Calculated properties

Ag5Li3 [#123], P = 6 GPa by HSE06 → calculated band gap 0.00 eV
BaTe [Pm-3m], electrons by r²SCAN + SOC (remark: The undoped crystal's own electrons and holes change the coefficient by 10 μV/K or more up to 10¹⁸ per cm³ at 900 K, and the second set's often at heavier doping and lower temperature too. Those values hang on the gap, and on giving electrons and holes the same relaxation time. r2SCAN usually makes a gap too narrow. HSE06 gives these bands a gap of 1.42 eV) → 600 K Seebeck coefficient when doped to 1e+18 carriers per cubic centimeter -547 μV/K, 600 K Seebeck coefficient when doped to 1e+19 carriers per cubic centimeter -350 μV/K, 600 K Seebeck coefficient when doped to 1e+20 carriers per cubic centimeter -168 μV/K, 600 K Seebeck coefficient when doped to 1e+21 carriers per cubic centimeter -68 μV/K
CsHoZnTe3 [#63], temp. 300 K by r²SCAN+rVV10 → median phonon MFP for thermal transport 16 nm, v_median of heat-carrying phonons 1.3 km s⁻¹, κ-weighted median phonon relaxation time 12 ps
AgZn2InS4 [I-42m] by HSE06 → calculated band gap 2.18 eV [observed: Ag0.5In0.5ZnS2 (alloy): optical gap = 1.95 eV (solid solution of ZnS and AgInS2)]
Sc3Al3C2O5 [P63/mmc] by r²SCAN → elastic tensor component C11 359 GPa, elastic tensor component C12 104 GPa, elastic tensor component C13 124 GPa, elastic tensor component C33 329 GPa, elastic tensor component C44 131 GPa
CsCoPO4 [P21/c] by r²SCAN+U → ΔE_hull 0.0 meV atom⁻¹, mass density 4.04 g cm⁻³
magnesium disulfate [#2], holes by r²SCAN + SOC (remark: The holes are so heavy that they may hop rather than move in bands, which the calculation assumes) → maximum PF/τ at 300 K 4.0 ×10¹⁰ W/(m K² s), maximum PF/τ at 600 K 3.5 ×10¹⁰ W/(m K² s), maximum PF/τ at 900 K 3.1 ×10¹⁰ W/(m K² s)
Chevrel-phase MgMo3Se4 [#2] by HSE06 → calculated band gap 1.92 eV
LiTl2MnF6 [I4/mmm] by r²SCAN+U → dNN(Mn–F) 1.87 Å, dNN(Li–F) 1.98 Å, dNN(Tl–F) 2.92 Å
SrAgZn11 [#12] by r²SCAN → real part ε1 of the complex permittivity for 633 nm light -18, dielectric loss factor ε″ at 633 nm wavelength 27
SiTe4 [#81] by r²SCAN → mass density 4.86 g cm⁻³, formation energy with respect to competing phases 97 meV atom⁻¹, cohesive energy 2.72 eV per atom
chromium mononitride(100) [#87], d_slab = 11.2 Å by PBEsol+DMFT → calculated band gap 0.00 eV
CoPdAs6 [#12] by LDA (remark: doubtful: it includes the strain energy of another functional's geometry) → ΔHf -0.29 eV per atom
Ba2AgSb [#225], temp. 300 K by r²SCAN+rVV10 → median phonon MFP for thermal transport 6.4 nm, v_median of heat-carrying phonons 1.3 km s⁻¹, κ-weighted median phonon relaxation time 4.5 ps
La2NiPd4As3 [P-4m2] by r²SCAN → n(La 5d) per atom summed over filled states 2.1, occupied La 5d band center relative to the Fermi level -2.64 eV, n(La 4f) per atom summed over filled states 0.2, occupied La 4f band center relative to the Fermi level -1.97 eV, n(Ni 3d) per atom summed over filled states 8.8, occupied Ni 3d band center relative to the Fermi level -1.46 eV
CsLuMgTe3 [#63] by r²SCAN → mass density 5.28 g cm⁻³, formation energy with respect to competing phases -4 meV atom⁻¹, cohesive energy 3.67 eV per atom